Computed values

r2SCAN gives MoEu2KO6 (C2/m) a total spin moment of 13.0 μB/formula unit.
PBE predicts that YRb3F6 (Fm-3m) has a total spin moment of 0.00 μB/formula unit.
PBEsol gives Tl2Zr3C2 (P63/mmc) a total spin moment of 0.00 μB/formula unit.
r2SCAN gives AlZnAsSe (R3m) a total spin moment of 0.00 μB/formula unit.